| formula | symmetry | system | theory | remark | complex binding energy (N(O)⁺⁴ + H(i)⁺¹ -> (N(O)–H(i))⁺⁵, energy cost of separating the pair) [eV] |
|---|---|---|---|---|---|
| monoclinic zirconia | P2_1/c | N(O)–H(i) center | hybrid DFT (HSE06) | N_O–H_i(+5) may not be converged | -0.50 |